{"formula": "LuHI2", "sg": "P63/mmc, No. 194", "xc": "rev-vdW-DF2", "conventional cell volume [Å³]": 201.6, "number of atoms in the cell": 8}
{"formula": "Ti6VMn2", "sg": "C2/m, No. 12", "xc": "r2SCAN meta-GGA", "volume of the conventional unit cell [Å³]": 285.3, "number of atoms in the cell": 18, "volume per atom [Å³]": 15.85}
{"formula": "Al4P3As", "sg": "Amm2, No. 38", "xc": "GFN1-xTB (tight binding)", "unit cell volume [Å³]": 342.9, "number of formula units Z": 2}
{"formula": "ThCr2Si2-type BaRu2As2", "sg": "I4/mmm", "xc": "PET-OMat-S (machine-learned potential)", "cell volume (Z = 2) [Å³]": 219.9}
{"formula": "RbPd2Bi2", "sg": "I4/mmm", "xc": "r²SCAN+rVV10", "unit cell volume (Z = 2) [Å³]": 275.6}
{"formula": "CsAlSeI2", "sg": "Pnma", "xc": "GGA-PBE", "unit cell volume [Å³]": 907.0, "number of formula units Z": 4, "volume per atom [Å³]": 45.35}
{"formula": "Cd2HgZnS2Se2", "sg": "Aem2", "xc": "GGA-PBEsol", "volume of the unit cell [Å³]": 802.7, "number of atoms in the cell": 32}
{"formula": "PdNi2Au2In", "sg": "P3m1, No. 156", "xc": "SevenNet-l3i5 (machine-learned potential)", "unit cell volume [Å³]": 95.15, "number of atoms in the cell": 6, "volume per atom [Å³]": 15.86}
{"formula": "Y2GeSiO7", "sg": "Pm, No. 6", "xc": "SevenNet-0 (machine-learned potential)", "volume of the conventional unit cell [Å³]": 302.7, "number of formula units Z": 2}
{"formula": "Nd2MnTe7", "sg": "Cmcm, No. 63", "xc": "r²SCAN+rVV10", "unit cell volume (Z = 4) [Å³]": 1261, "volume per atom [Å³]": 31.53}
{"formula": "Th3GeO8", "sg": "I-42m, No. 121", "xc": "r2SCAN meta-GGA", "unit cell volume [Å³]": 340.3, "number of formula units Z": 2, "volume per atom [Å³]": 14.18}
{"formula": "Ru2PtPd", "sg": "P4/mmm, No. 123", "xc": "DFT-LDA", "unit cell volume [Å³]": 55.10, "number of formula units Z": 1, "volume per atom [Å³]": 13.77}
{"formula": "Ta2WH2", "sg": "I4/mmm, No. 139", "xc": "r2SCAN meta-GGA", "cell volume [Å³]": 114.8, "number of atoms in the cell": 10}
{"formula": "KNaAg2Se2", "sg": "Cm", "xc": "SevenNet-0 (machine-learned potential)", "conventional cell volume [Å³]": 671.8, "number of formula units Z": 4, "volume per atom [Å³]": 27.99}
{"formula": "Hg2Zn3SSe4", "sg": "R3m, No. 160", "xc": "r2SCAN meta-GGA", "cell volume (hexagonal axes) [Å³]": 738.6, "number of formula units Z": 3}
{"formula": "delta-CsPbI3", "sg": "Pnma", "xc": "LAK", "unit cell volume (20 atoms) [Å³]": 953.6}
{"formula": "CaInF6", "sg": "Fm-3m, No. 225", "xc": "GGA-PBEsol", "unit-cell volume (Z = 4) [Å³]": 639.5}
{"formula": "Ga3AlN4", "sg": "R-3m, No. 166", "xc": "GFN1-xTB (tight binding)", "unit cell volume (hexagonal axes) [Å³]": 261.5, "number of formula units Z": 3}
{"formula": "CrS", "sg": "Fm-3m", "xc": "r2SCAN meta-GGA", "volume of the conventional unit cell (8 atoms) [Å³]": 128.9}
{"formula": "C10H15Cl", "sg": "P-1", "xc": "r²SCAN+rVV10", "unit-cell volume (52 atoms) [Å³]": 410.8, "volume per atom [Å³]": 7.900}
{"formula": "V4CN3", "sg": "Pm-3m", "xc": "TPSS", "cell volume V (Z = 1) [Å³]": 70.03}
{"formula": "WMo3Se8", "sg": "P-6m2, No. 187", "xc": "rev-vdW-DF2", "volume of the unit cell [Å³]": 251.0, "number of formula units Z": 1}
{"formula": "RaTe", "sg": "Fm-3m, No. 225", "xc": "GGA-PBEsol", "conventional cell volume [Å³]": 364.4, "number of atoms in the cell": 8}
{"formula": "BaYAu2O5", "sg": "P4/mmm, No. 123", "xc": "MACE-MPA-0 (machine-learned potential)", "unit cell volume (9 atoms) [Å³]": 138.9, "volume per atom [Å³]": 15.44}